{"formula": "Rb2CaH2Cl2", "sg": "I4/mmm", "xc": "r2SCAN+rVV10", "calculated minimum direct band gap [eV]": 4.24}
{"formula": "trigonal RbMn2PuBr8", "sg": "P-3", "xc": "r2SCAN+U", "absolute local spin moment on Mn including SOC [μB]": 4.37, "absolute local spin moment on Pu including SOC [μB]": 4.68, "net spin moment μS from a spin-orbit calculation [μB per formula unit]": 14.85}